Calculations on monoclinic IrPdSb4 (No. 14) with r2SCAN meta-GGA yield an interband ε2 (3 eV) of 16 and an interband ε2 (5 eV) of 8.7. With r2SCAN meta-GGA, we obtain for tetragonal MgRu4Sn6 (No. 121) an interband ε2 (0.5 eV) of 35, an interband ε2 (0.75 eV) of 15, an interband ε2 (1 eV) of 13, an interband ε2 (1.25 eV) of 17, an interband ε2 (1.5 eV) of 17 and an interband ε2 (2 eV) of 12.